First-principles data

We ran G0W0@r2SCAN on Y$_5$Ir$_4$Si$_{10}$ (space group #127) and found that its τ$_e$ at 2 eV (G₀W₀) is 11.2 fs, its inelastic mean free path (IMFP) of 2 eV electrons from G₀W₀ is 3.1 nm, its inelastic mean free path (IMFP) of 5 eV electrons from G₀W₀ is 0.6 nm, its inelastic lifetime τ of 2 eV holes in the G0W0 approximation is 6.5 fs and its hole λ$_{inel}$ (2 eV, G₀W₀) is 1.5 nm.